MACE-MPA-0 (machine-learned potential) gives Sn2CGe (space group Pmn21) a cell volume V of 176.4 Å³ and a number of atoms in the cell of 8.
DFT-LDA predicts that xenon(II) fluoride (space group No. 139) has a cell volume V of 110.4 Å³ and a number of atoms in the cell of 6.
BEEF-vdW gives BT2 (space group No. 59) a cell volume V of 250.9 Å³, a number of atoms in the cell of 16 and a volume per atom of 15.68 Å³.
r²SCAN+rVV10 gives caesium sodium bismuth chloride (space group No. 225) a cell volume V (40 atoms) of 1248 Å³.